[AMSET without the carriers' screening of phonons (r2SCAN's bands fitted to HSE06's, with spin-orbit coupling)] Sb4Te3S3 (space group R3m): mobility of holes at 600 K by AMSET = 21 cm²/(V s), peak power factor with holes at 600 K by AMSET = 6.7 μW/(cm K²), Seebeck coefficient with 10¹⁹ holes per cm³ at 600 K by AMSET = 260 μV/K, peak figure of merit with holes at 600 K for an assumed lattice = 0.34, mobility of holes at 600 K by AMSET along the second-best axis = 29 cm²/(V s), rate at which polar phonons scatter holes in the pure crystal at 600 K = 125.2 per ps